Calculated properties

r2SCAN run on Ru2Ni2Cu (space group I4/mmm), (110) surface, 7.4 Å film finished: work function = 4.8 eV
r2SCAN+rVV10 run on scandium gallium antimonide Sc5Ga2Sb (space group #140), (114) surface finished: work function = 3.7 eV
r2SCAN run on CaCu2GaF8 (space group C2/m), (110) surface, ending in Cu over F finished: work function = 5.2 eV
r2SCAN run on lanthanum holmium silicide LaHo2Si4 (space group #71), (001) surface finished: work function = 2.6 eV
r2SCAN run on yttrium beryllium carbide YBeC5 (space group #38), (100) surface finished: work function = 3.2 eV
r2SCAN run on Ti-W-Ir compound Ti3WIr2 (space group #65), (110) surface, outermost layer Ir, subsurface Ti and Ir finished: work function = 4.1 eV
r2SCAN run on yttrium cobalt carbide YCoC (space group #131), (100) surface, outermost layer Y2C, subsurface Co2C finished: work function = 3.4 eV
r2SCAN run on W2Mo3, (110) film, about 9 Å thick finished: work function = 4.8 eV